Computed values

Ti₂AgAl₃ intermetallic in P3m1, trigonal
functional: HSE06
single-crystal elastic constant C33: 236.6 GPa
single-crystal elastic constant C44: 43.59 GPa
Hill-averaged Poisson ratio: 0.311
polycrystalline longitudinal elastic wave velocity v_l: 5.906 km s⁻¹
shear sound speed (polycrystalline): 3.095 km s⁻¹
Debye temperature (elastic): 402.2 K

La2Ga2Sn in P4/mbm, neutral La-on-Ga antisite, 30-atom cell
functional: r2SCAN
electronic density of states near the Fermi level (within about 0.4 eV): 0.603 states/eV per atom

Sc₄ZrAg₅ intermetallic in P4/mmm, tetragonal
functional: optB88-vdW
V/N: 20.1 A^3/atom

HfZr₂S₄Se₂ in P3̄m1, trigonal
functional: optB88-vdW
K_0: 39 GPa